| formula | symmetry | system | functional | remark | result |
|---|---|---|---|---|---|
| SrCaBi2B2S8 | Cm | - | r2SCAN meta-GGA | - | avg. NN distance rNN 2.167 angstrom; cell length b 6.202 angstrom; average bond length from Ca to its 9 closest atoms 3.151 angstrom |
| F4La2S2Sr | I4/mmm, no. 139 | Zr_La defect | r2SCAN with HSE06 band edges | further charges may be stable | E(0/1+) - E_VBM 2.15 eV; E_CBM - E(0/1+) 0.59 eV |
| rutile germania | - | As hopping between interstitial positions, triply positive | r2SCAN meta-GGA | - | Em along [0 1 0] 1.76 eV; upper limit of the migration energy for three-dimensional diffusion 1.99 eV |
| AsP5 | Cm, no. 8 | T = 300 K | r2SCAN+rVV10 | - | phononic part of the thermal conductivity for heat flow along the crystallographic a axis 3.5 W/(m K); lattice thermal conductivity κl in the b direction 51 W/(m K); LTC along the c-axis 6.2 W/(m K) |
| magnesium germanium nitride (MgGeN2) | Cm, no. 8 | Va_Ge defect, 2a position, fractional coordinates 0.75, 0, 0.27, equilibrated with the crystal's decomposition phases | r2SCAN with HSE06 band edges | further charges may be stable | defect formation energy at mid-gap 6.57 eV |
| As3In4N | Pmm2, no. 25 | - | HSEsol | - | calculated bandgap energy 0.00 eV |
| BiLa3O4Se3 | Amm2, no. 38 | - | r2SCAN meta-GGA | elastically unstable | elastic tensor component C44 38.9 GPa; elastic tensor component C55 -17.7 GPa; elastic tensor component C66 42.2 GPa |
| C2NTi3 | Immm, no. 71 | P = 9 GPa | vdW-DF3-opt2 | - | density of states within about 0.2 eV of the Fermi energy 0.258 states/eV per atom |
| C11H9F2N3O | P-1, no. 2 | - | r2SCAN+rVV10 | - | nearest-neighbour C–H distance 1.08 angstrom; nearest-neighbour C–O distance 1.22 angstrom; nearest-neighbour C–N distance 1.32 angstrom; nearest-neighbour C–F distance 1.35 angstrom; minimum C–C interatomic distance 1.38 angstrom |
| ScNi2Ga/c-BN (001) | - | - | r2SCAN with HSE06 band edges | this method failed its lab check | n-SBH 2.68 eV; p-SBH 3.10 eV |
| N2O3Zr3 | Cm, no. 8 | Va_N defect, crystallographic site 2a located at 0.56, 0, 0.36 | HSE06 hybrid DFT | further charges may be stable | E(2+/3+) - E_VBM 1.74 eV; E_CBM - E(2+/3+) 2.14 eV; E(1+/2+) - E_VBM 2.21 eV; E_CBM - E(1+/2+) 1.67 eV |
| ZnS | - | B migration by the interstitial mechanism, zinc-blende, charge -1 | HSE06 hybrid DFT | this method missed its lab check | 3D migration barrier 0.68 eV |
| HfMoN3Nb | P312, no. 149 | - | HISS | - | calculated bandgap energy 0.00 eV |
| GaIr2LaTi | I-4m2, no. 119 | - | r2SCAN meta-GGA | - | E_f -0.87 eV atom⁻¹ |
| thulium oxysulfide (Tm2O2S) | P-3m1, no. 164 | T = 600 K | r2SCAN meta-GGA | - | lattice thermal conductivity κL 7.3 W/(m K); lattice contribution to thermal conductivity in the isotopically pure limit 7.3 W/(m K); lattice contribution to the thermal conductivity with 100 nm grains 5.0 W/(m K); thermal diffusivity due to phonons 2.9 mm²/s; isochoric heat capacity per unit volume 2.55 MJ/(m³ K); heat-capacity-weighted anharmonic linewidth-to-frequency ratio in percent 2.5 |
| Au4Ir3La8Pd | R-3m, no. 166 | - | r2SCAN meta-GGA | - | optical reflectivity R at 450 nm 34 %; optical reflectivity R at 550 nm 49 %; optical reflectivity R at 633 nm 71 %; optical reflectivity R at 650 nm 71 % |
| Cs2HgSiF6 | Fm-3m | - | r2SCAN meta-GGA | - | energy above the convex hull 72 meV per atom; atomisation energy per atom 4.19 eV atom⁻¹; crystal density 4.95 g/cm3; energy of formation including the spin-orbit interaction -3.006 eV atom⁻¹ |
| CrGaMn2O6 | P1, no. 1 | - | r2SCAN+U | - | chromium 3d occupation number per atom 4.1; VBM-referenced center of mass of the occupied Cr 3d partial DOS -2.64 eV; oxygen 2p occupation number per atom 5.0; VBM-referenced center of mass of the occupied O 2p partial DOS -3.94 eV |
| C26H10F2N4Se2 | P-1, no. 2 | - | r2SCAN+rVV10 | - | mean net atomic charge of C from Bader analysis 0.17 e; mean net atomic charge of H from Bader analysis 0.10 e; mean net atomic charge of N from Bader analysis -1.23 e; mean net atomic charge of Se from Bader analysis 0.45 e; mean net atomic charge of F from Bader analysis -0.68 e |
| NbO4Sr2 | I4/mmm, no. 139 | - | r2SCAN meta-GGA | - | niobium 4d occupation number per atom 2.9; EF-referenced center of mass of the occupied Nb 4d partial DOS -5.51 eV; oxygen 2p occupation number per atom 5.1; EF-referenced center of mass of the occupied O 2p partial DOS -5.58 eV |
| Al6Co5Mn | Cmmm, no. 65 | - | PET-OMat-S (machine-learned potential) | without LO-TO splitting | highest Γ-point phonon frequency 382 1/cm |
| Ba2Zr3O8 | C2/m | electrons | HSE06 + SOC | - | peak τ-scaled power factor σS²/τ at 300 K under the constraint abs(S) ≥ 100 μV K⁻¹ 6.8 ×10¹⁰ W/(m K² s) |
| Heusler Rh2MnSn | Fm-3m | (100) surface, ending in half a plane of MnSn over 2 Rh | r2SCAN meta-GGA | - | sphere-integrated magnetisation of the outermost manganese atoms 4.21 μ_B; sphere-integrated magnetisation of the outermost rhodium atoms 0.29 μ_B |
| NiZr3 | Pm-3n, no. 223 | - | HSE06 hybrid DFT | - | calculated bandgap energy 0.00 eV |